First-principles data

At the r2SCAN level, Sr3Te2O9 (space group P63/mmc) shows an energy above the hull (EAH) of 62 meV per atom, a cohesion energy of 4.65 eV/atom, a D_calc of 5.67 g/cm^3 and a formation energy with SOC of -2.104 eV/atom.

At the r2SCAN level, a randomly mixed alloy of CaPt0.25Ir0.75O3 (space group Cmcm) shows an average sphere-integrated spin moment magnitude per Ir atom of 0.41 μB and an average sphere-integrated spin moment magnitude per O atom of 0.06 μB.